DFT results

compound, symmetry, theory, energy above hull [meV/atom], cohesive energy [eV/atom], states at Fermi level [per eV per atom], unenhanced Sommerfeld coefficient [mJ/(mol K²)], density [g/cm³]
tetragonal Ca2MgZn4Al3, #115, r2SCAN, 53, 2.50, 0.40, 9.5, 3.70
hexagonal LaYNi4Ga2, #187, r2SCAN, 26, 4.56, 0.58, 11.04, 7.23